First-principles data

Q: What does HSE06 with spin–orbit coupling give for La₂S₅Zr in #62?
A: The S (undoped, τ ∝ 1/DOS, 900 K) is -130 μV/K.

Task: estimate the r2SCAN with spin–orbit coupling result for AgAsSr in #194 (remark: The undoped crystal's own electrons and holes change the coefficient by 10 μV/K or more up to 10¹⁸ per cm³ at 300 K, up to 10¹⁹ at 600 K and up to 10¹⁹ at 900 K, and the second set's often at heavier doping and lower temperature too. Those values, of which some even have their sign reversed, hang on the gap, and on giving electrons and holes the same relaxation time. r2SCAN usually makes a gap too narrow. HSE06 gives these bands a gap of 0.32 eV).
Answer: S (undoped, τ ∝ 1/DOS, 300 K) -155 μV/K, S (undoped, τ ∝ 1/DOS, 600 K) -95 μV/K and S (undoped, τ ∝ 1/DOS, 900 K) -76 μV/K

Q: What does HSE06 with spin–orbit coupling give for Ge3Te2Se in P-3m1?
A: The S (undoped, τ ∝ 1/DOS, 900 K) is 184 μV/K.

Q: What does HSE06 with spin–orbit coupling give for AsBiSe₃ in #160?
A: The S (undoped, τ ∝ 1/DOS, 300 K) is -646 μV/K, the S (undoped, τ ∝ 1/DOS, 600 K) is -387 μV/K and the S (undoped, τ ∝ 1/DOS, 900 K) is -263 μV/K.

Task: estimate the r2SCAN with spin–orbit coupling result for InNb₂Rh₂Sb in #122 (remark: The undoped crystal's own electrons and holes change the coefficient by 10 μV/K or more up to 10¹⁸ per cm³ at 600 K and up to 10¹⁹ at 900 K, and the second set's often at heavier doping and lower temperature too. Those values hang on the gap, and on giving electrons and holes the same relaxation time. HSE06 gives these bands a gap of 0.82 eV).
Answer: S (undoped, τ ∝ 1/DOS, 300 K) 35 μV/K, S (undoped, τ ∝ 1/DOS, 600 K) 24 μV/K and S (undoped, τ ∝ 1/DOS, 900 K) -1 μV/K

Task: estimate the r2SCAN with spin–orbit coupling result for Ag3AsO4 in C2/c (remark: The undoped crystal's own electrons and holes change the coefficient by 10 μV/K or more up to 10¹⁹ per cm³ at 600 K and up to 10²⁰ at 900 K, and the second set's often at heavier doping and lower temperature too. Those values, of which some even have their sign reversed, hang on the gap, and on giving electrons and holes the same relaxation time. r2SCAN usually makes a gap too narrow. HSE06 gives these bands a gap of 1.28 eV).
Answer: S (undoped, τ ∝ 1/DOS, 300 K) -632 μV/K, S (undoped, τ ∝ 1/DOS, 600 K) -345 μV/K and S (undoped, τ ∝ 1/DOS, 900 K) -249 μV/K

Task: estimate the HSE06 with spin–orbit coupling result for BiCuZrS4 in Imma.
Answer: S (undoped, τ ∝ 1/DOS, 600 K) -432 μV/K and S (undoped, τ ∝ 1/DOS, 900 K) -313 μV/K

Q: What does HSE06 give for KNdTe₂ in #166?
A: The S (undoped, τ ∝ 1/DOS, 900 K) is -57 μV/K.

Task: estimate the r2SCAN with spin–orbit coupling result for monoclinic AsGe (remark: The undoped crystal's own electrons and holes change the coefficient by 10 μV/K or more up to 10¹⁹ per cm³ at 900 K, and the second set's often at heavier doping and lower temperature too. Those values hang on the gap, and on giving electrons and holes the same relaxation time. r2SCAN usually makes a gap too narrow. HSE06 gives these bands a gap of 0.93 eV).
Answer: S (undoped, τ ∝ 1/DOS, 600 K) -411 μV/K and S (undoped, τ ∝ 1/DOS, 900 K) -140 μV/K

Task: estimate the r2SCAN with spin–orbit coupling result for Cu2ZnSnSe4 in I-42m (remark: The undoped crystal's own electrons and holes change the coefficient by 10 μV/K or more up to 10¹⁹ per cm³ at 300 K, up to 10²⁰ at 600 K and up to 10²⁰ at 900 K, and the second set's often at heavier doping and lower temperature too. Those values, of which some even have their sign reversed, hang on the gap, and on giving electrons and holes the same relaxation time. r2SCAN usually makes a gap too narrow. HSE06 gives these bands a gap of 0.57 eV).
Answer: S (undoped, τ ∝ 1/DOS, 300 K) -66 μV/K, S (undoped, τ ∝ 1/DOS, 600 K) -33 μV/K and S (undoped, τ ∝ 1/DOS, 900 K) -24 μV/K

Q: What does HSE06 with spin–orbit coupling give for As₃Ga₃In₂S₃ in #25?
A: The S (undoped, τ ∝ 1/DOS, 900 K) is -905 μV/K.

Task: estimate the r2SCAN with spin–orbit coupling result for AgCu₂NbSe₄ in #111.
Answer: S (undoped, τ ∝ 1/DOS, 900 K) 136 μV/K

Q: What does r2SCAN with spin–orbit coupling give for Ca2ZnAsN in P21/m (remark: The undoped crystal's own electrons and holes change the coefficient by 10 μV/K or more up to 10¹⁸ per cm³ at 900 K, and the second set's often at heavier doping and lower temperature too. Those values hang on the gap, and on giving electrons and holes the same relaxation time. r2SCAN usually makes a gap too narrow. HSE06 gives these bands a gap of 1.45 eV)?
A: The S (undoped, τ ∝ 1/DOS, 600 K) is 844 μV/K and the S (undoped, τ ∝ 1/DOS, 900 K) is 573 μV/K.

Q: What does r2SCAN with spin–orbit coupling give for AgAlSe₂ in #115?
A: The S (undoped, τ ∝ 1/DOS, 900 K) is -701 μV/K.

Q: What does r2SCAN with spin–orbit coupling give for Mg2Ir5B2As in P4/mbm (remark: The undoped crystal's own electrons and holes change the coefficient by 10 μV/K or more up to 10²¹ per cm³ at 300 K, up to 10²¹ at 600 K and up to 10²¹ at 900 K, and the second set's often at heavier doping and lower temperature too. Those values, of which some even have their sign reversed, hang on the overlap, and on giving electrons and holes the same relaxation time. r2SCAN can close a real gap)?
A: The S (undoped, τ ∝ 1/DOS, 300 K) is -13 μV/K, the S (undoped, τ ∝ 1/DOS, 600 K) is -15 μV/K and the S (undoped, τ ∝ 1/DOS, 900 K) is -10 μV/K.

Q: What does r2SCAN with spin–orbit coupling give for Bi₂MoO₆ in #64 (remark: The undoped crystal's own electrons and holes change the coefficient by 10 μV/K or more up to 10¹⁹ per cm³ at 600 K and up to 10²⁰ at 900 K, and the second set's often at heavier doping and lower temperature too. Those values, of which some even have their sign reversed, hang on the gap, and on giving electrons and holes the same relaxation time. r2SCAN usually makes a gap too narrow)?
A: The S (undoped, τ ∝ 1/DOS, 300 K) is -817 μV/K, the S (undoped, τ ∝ 1/DOS, 600 K) is -426 μV/K and the S (undoped, τ ∝ 1/DOS, 900 K) is -291 μV/K.

Q: What does r2SCAN with spin–orbit coupling give for Hg₂Se₄Sn in #82 (remark: The undoped crystal's own electrons and holes change the coefficient by 10 μV/K or more up to 10¹⁸ per cm³ at 600 K and up to 10¹⁹ at 900 K, and the second set's often at heavier doping and lower temperature too. Those values, of which some even have their sign reversed, hang on the gap, and on giving electrons and holes the same relaxation time. r2SCAN usually makes a gap too narrow. HSE06 gives these bands a gap of 0.91 eV)?
A: The S (undoped, τ ∝ 1/DOS, 300 K) is -818 μV/K, the S (undoped, τ ∝ 1/DOS, 600 K) is -405 μV/K and the S (undoped, τ ∝ 1/DOS, 900 K) is -260 μV/K.

Task: estimate the r2SCAN with spin–orbit coupling result for BaCa₂O₅Pd in #71 (remark: The undoped crystal's own electrons and holes change the coefficient by 10 μV/K or more up to 10²⁰ per cm³ at 300 K, up to 10²¹ at 600 K and up to 10²¹ at 900 K, and the second set's often at heavier doping and lower temperature too. Those values, of which some even have their sign reversed, hang on the overlap, and on giving electrons and holes the same relaxation time. r2SCAN can close a real gap. HSE06 gives these bands a gap of 1.29 eV).
Answer: S (undoped, τ ∝ 1/DOS, 300 K) -79 μV/K, S (undoped, τ ∝ 1/DOS, 600 K) -111 μV/K and S (undoped, τ ∝ 1/DOS, 900 K) -152 μV/K

Task: estimate the r2SCAN with spin–orbit coupling result for KSnSb in P63mc (remark: The undoped crystal's own electrons and holes change the coefficient by 10 μV/K or more up to 10¹⁸ per cm³ at 600 K and up to 10¹⁹ at 900 K, and the second set's often at heavier doping and lower temperature too. Those values, of which some even have their sign reversed, hang on the gap, and on giving electrons and holes the same relaxation time. r2SCAN usually makes a gap too narrow. HSE06 gives these bands a gap of 0.64 eV).
Answer: S (undoped, τ ∝ 1/DOS, 300 K) 503 μV/K, S (undoped, τ ∝ 1/DOS, 600 K) 239 μV/K and S (undoped, τ ∝ 1/DOS, 900 K) 140 μV/K

Task: estimate the r2SCAN with spin–orbit coupling result for wurtzite-stannite Cu₂S₄SnZn (remark: The undoped crystal's own electrons and holes change the coefficient by 10 μV/K or more up to 10¹⁹ per cm³ at 600 K and up to 10²⁰ at 900 K, and the second set's often at heavier doping and lower temperature too. Those values, of which some even have their sign reversed, hang on the gap, and on giving electrons and holes the same relaxation time. r2SCAN usually makes a gap too narrow. HSE06 gives these bands a gap of 1.22 eV).
Answer: S (undoped, τ ∝ 1/DOS, 300 K) -643 μV/K, S (undoped, τ ∝ 1/DOS, 600 K) -314 μV/K and S (undoped, τ ∝ 1/DOS, 900 K) -206 μV/K

Task: estimate the r2SCAN with spin–orbit coupling result for Ag₃O₄P in #218 (remark: The undoped crystal's own electrons and holes change the coefficient by 10 μV/K or more up to 10¹⁸ per cm³ at 600 K and up to 10²⁰ at 900 K, and the second set's often at heavier doping and lower temperature too. Those values, of which some even have their sign reversed, hang on the gap, and on giving electrons and holes the same relaxation time. r2SCAN usually makes a gap too narrow. HSE06 gives these bands a gap of 1.76 eV).
Answer: S (undoped, τ ∝ 1/DOS, 300 K) -967 μV/K, S (undoped, τ ∝ 1/DOS, 600 K) -491 μV/K and S (undoped, τ ∝ 1/DOS, 900 K) -330 μV/K

Task: estimate the HSE06 with spin–orbit coupling result for PSr in #189.
Answer: S (undoped, τ ∝ 1/DOS, 600 K) -675 μV/K and S (undoped, τ ∝ 1/DOS, 900 K) -443 μV/K

Task: estimate the HSE06 with spin–orbit coupling result for GeAsP in P21.
Answer: S (undoped, τ ∝ 1/DOS, 900 K) -597 μV/K

Q: What does r2SCAN with spin–orbit coupling give for In₃S₆Sb in #11?
A: The S (undoped, τ ∝ 1/DOS, 900 K) is -793 μV/K.

Q: What does HSE06 with spin–orbit coupling give for ordered InAs₀.₅P₀.₅ in #115?
A: The S (undoped, τ ∝ 1/DOS, 600 K) is -662 μV/K and the S (undoped, τ ∝ 1/DOS, 900 K) is -429 μV/K.

Q: What does r2SCAN with spin–orbit coupling give for FeAsS in P21/c (remark: The undoped crystal's own electrons and holes change the coefficient by 10 μV/K or more up to 10¹⁸ per cm³ at 600 K and up to 10²⁰ at 900 K, and the second set's often at heavier doping and lower temperature too. Those values, of which some even have their sign reversed, hang on the gap, and on giving electrons and holes the same relaxation time. r2SCAN usually makes a gap too narrow)?
A: The S (undoped, τ ∝ 1/DOS, 600 K) is -493 μV/K and the S (undoped, τ ∝ 1/DOS, 900 K) is -347 μV/K.

Task: estimate the r2SCAN with spin–orbit coupling result for Ba₃In₂O₆ in #139.
Answer: S (undoped, τ ∝ 1/DOS, 900 K) -747 μV/K

Q: What does r2SCAN with spin–orbit coupling give for Sb2S3 in P21/c?
A: The S (undoped, τ ∝ 1/DOS, 900 K) is -478 μV/K.

Task: estimate the r2SCAN with spin–orbit coupling result for PbS₃Zr in #62.
Answer: S (undoped, τ ∝ 1/DOS, 900 K) -57 μV/K

Q: What does HSE06 with spin–orbit coupling give for LaAuO in P4/nmm?
A: The S (undoped, τ ∝ 1/DOS, 300 K) is -247 μV/K, the S (undoped, τ ∝ 1/DOS, 600 K) is -233 μV/K and the S (undoped, τ ∝ 1/DOS, 900 K) is -217 μV/K.

Task: estimate the r2SCAN with spin–orbit coupling result for AsPSiZn in #24.
Answer: S (undoped, τ ∝ 1/DOS, 900 K) -206 μV/K

Task: estimate the r2SCAN with spin–orbit coupling result for Si₃Sr₅ in #140 (remark: The undoped crystal's own electrons and holes change the coefficient by 10 μV/K or more up to 10²¹ per cm³ at 300 K, up to 10²¹ at 600 K and up to 10²¹ at 900 K, and the second set's often at heavier doping and lower temperature too. Those values hang on the overlap, and on giving electrons and holes the same relaxation time. r2SCAN can close a real gap. HSE06 gives these bands no gap).
Answer: S (undoped, τ ∝ 1/DOS, 300 K) 1 μV/K, S (undoped, τ ∝ 1/DOS, 600 K) -22 μV/K and S (undoped, τ ∝ 1/DOS, 900 K) -42 μV/K